First-principles data

With PET-OMat, harmonic, on a structure that the potential relaxed and DFT didn't, we obtain for BaZrNbSe5 in P-1 a minimum optical mode frequency at Γ from a machine-learning force field (MLFF, imaginary modes negative) of 14 cm^-1, an ω_max(Γ) (MLIP, no LO-TO splitting) of 328 cm^-1, a minimum phonon frequency over cell-doubling q-points with a machine-learned interatomic potential (negative values denote imaginary frequencies) of -2 cm^-1 and a highest phonon wavenumber calculated with a machine-learning force field of 328 cm^-1.

Calculations on Ti6ON5 in C2/m with r²SCAN+DMFT at 600 K yield a spectral weight on magnetic ions normalised to the total at the poorer edge of the DMFT energy gap, assigned 0 if there is no gap or a broad band sets it of 0.00 %.